Calculated properties

We ran r2SCAN meta-GGA on Ti2PtCu (space group #139) and found that its cell volume V is 118.4 Å³ and its number of atoms in the cell is 8.
When LaRuGe3 (space group I4mm) is calculated with r2SCAN meta-GGA, the cell volume (Z = 2) is 199.5 Å³.
We ran MACE-MPA-0 (machine-learned potential) on Hf3Si3N8 (space group R3) and found that its unit cell volume (hexagonal axes, Z = 3) is 487.2 Å³.
When CuNi3In4 (space group Im-3m) is calculated with HSE12, the unit cell volume (16 atoms) is 246.3 Å³.
When MnCoAs (space group F-43m) is calculated with r2SCAN meta-GGA, the unit cell volume is 169.9 Å³, the number of atoms in the cell is 12 and the volume per atom is 14.16 Å³.
We ran WC on wurtzite InP (space group #186) and found that its unit cell volume (Z = 2) is 103.6 Å³.
When Ca5Ga3 (space group #140) is calculated with r2SCAN meta-GGA, the unit cell volume (32 atoms) is 932.5 Å³ and the volume per atom is 29.14 Å³.
We ran DFT (PBEsol) on Nb4Pt5 (space group #139) and found that its volume of the unit cell is 287.3 Å³, its number of atoms in the cell is 18 and its volume per atom is 15.96 Å³.
When BaAgSeF (space group #129) is calculated with r2SCAN+rVV10, the unit-cell volume is 175.9 Å³ and the number of formula units Z is 2.
When WO3 (space group Pbcm) is calculated with r2SCAN+SOC, the conventional cell volume is 222.9 Å³, the number of atoms in the cell is 16 and the volume per atom is 13.93 Å³.
We ran MACE-MPA-0 (machine-learned potential) on MgZnS2 (space group #8) and found that its conventional cell volume (24 atoms) is 520.1 Å³ and its volume per atom is 21.67 Å³.
We ran r2SCAN meta-GGA on NbSn3S8 (space group #166) and found that its unit cell volume (hexagonal axes, 36 atoms) is 844.9 Å³ and its volume per atom is 23.47 Å³.
We ran HSE06 hybrid DFT on PtNiCu6 (space group #123) and found that its unit cell volume is 97.50 Å³, its number of formula units Z is 1 and its volume per atom is 12.19 Å³.
We ran SCAN+rVV10 on La5ScIn2N2 (space group #139) and found that its volume of the conventional unit cell is 501.7 Å³, its number of atoms in the cell is 20 and its volume per atom is 25.08 Å³.
We ran SevenNet-l3i5 (machine-learned potential) on KCsO (space group #129) and found that its unit-cell volume is 175.6 Å³ and its number of atoms in the cell is 6.
When Ti3GeO8 (space group Cmmm) is calculated with rigid-ion Morse (force field), the unit cell volume is 244.6 Å³, the number of atoms in the cell is 24 and the volume per atom is 10.19 Å³.
When Fe5RhO9 (space group #158) is calculated with r2SCAN meta-GGA, the volume of the unit cell (30 atoms) is 303.0 Å³ and the volume per atom is 10.10 Å³.
When LiGeNbO5 (space group #62) is calculated with r2SCAN+rVV10, the cell volume is 387.8 Å³, the number of atoms in the cell is 32 and the volume per atom is 12.12 Å³.
When Bi2O2Se (space group #139) is calculated with PBE+D4, the unit cell volume is 185.9 Å³ and the number of atoms in the cell is 10.
When PtBi2 (space group #139) is calculated with MACE-MPA-0 (machine-learned potential), the unit cell volume is 155.2 Å³ and the number of atoms in the cell is 6.
When ZnFe2Se4 (space group #227) is calculated with MACE-MPA-0 (machine-learned potential), the conventional cell volume (Z = 8) is 1072 Å³.
When TaNbRu2Ni4 (space group #25) is calculated with r2SCAN meta-GGA, the volume of the unit cell (8 atoms) is 103.3 Å³ and the volume per atom is 12.91 Å³.
When Rb2AgBr3Cl (space group #38) is calculated with DFT (PBEsol), the unit-cell volume (Z = 2) is 493.3 Å³ and the volume per atom is 35.23 Å³.
We ran HSE06+D3 on C16H28N2O2Zn (space group #5) and found that its unit-cell volume (196 atoms) is 1680 Å³ and its volume per atom is 8.571 Å³.
We ran r2SCAN meta-GGA on Li2BaW2O8 (space group #147) and found that its volume of the unit cell is 225.8 Å³ and its number of atoms in the cell is 13.
We ran RPBE on ZrSnSi2O8 (space group #71) and found that its volume of the conventional unit cell (24 atoms) is 256.2 Å³ and its volume per atom is 10.68 Å³.
When La2CrAlO6 (space group #148) is calculated with DFT (PBE), the cell volume (hexagonal axes, 30 atoms) is 346.5 Å³.
When CdNiOS (space group P4/nmm) is calculated with DFT (PBEsol), the volume of the unit cell is 119.3 Å³ and the number of formula units Z is 2.
We ran r2SCAN0 on TlCaScF6 (space group #216) and found that its unit-cell volume (Z = 4) is 618.8 Å³ and its volume per atom is 17.19 Å³.
We ran PET-OMAD-S (machine-learned potential) on wurtzite AlN (space group #186) and found that its cell volume (4 atoms) is 41.86 Å³.
We ran r2SCAN meta-GGA on Eu6ClF13 (space group #14) and found that its volume of the conventional unit cell (Z = 4) is 1195 Å³.
When Y2LaCu (space group P4mm) is calculated with HSE06 hybrid DFT, the unit cell volume is 117.3 Å³, the number of atoms in the cell is 4 and the volume per atom is 29.33 Å³.